DFT results

| Formula | Space group | Method | Result |
|---|---|---|---|
| antifluorite Na2S | Fm-3m | GGA-PBE | electron effective mass 0.29 m_e |
| hexagonal LaPtSb | P6_3mc | r²SCAN with the coupling to phonons | γ (r2SCAN) 1.73 mJ/(mol K²) |
| rhombohedral ordered W0.625Mo0.375 | R32 | PET-OMat-S (machine-learned potential) | formation energy from the elements 0.1 eV/atom |
| zinc-blende BeSe | - | GGA-PBEsol | directionally averaged lattice thermal conductivity κL at 300 K 110.7 W/(m K); Tr(κL)/3 at 300 K with zero isotopic mass variance 270.6 W/(m K) |